Computed values

| formula | symmetry | method | avg. imaginary dielectric constant from band-to-band transitions (800–2500 nm) | mean absorption cross section per unit volume of a small sphere in water at wavelengths from 700 to 1350 nm [μm² per μm³] | mean absorption cross section per unit volume of a small sphere in water at wavelengths from 400 to 700 nm [μm² per μm³] |
|---|---|---|---|---|---|
| monoclinic NbB3 | C2/c, no. 15 | r2SCAN | 48.1 | 4.6 | 16.1 |
| orthorhombic MgTi3N4 | Cmmm, no. 65 | r2SCAN | 5.5 | 20.4 | 16.3 |